compound & symmetry & case & theory & Sommerfeld coefficient γ [mJ/(mol K²)] \\
\hline
NbFe$_{3}$ intermetallic & Pm$\bar{3}$m, No. 221 & in the unit cell of VFe$_{3}$ & PBEsol+DMFT & 26.364 \\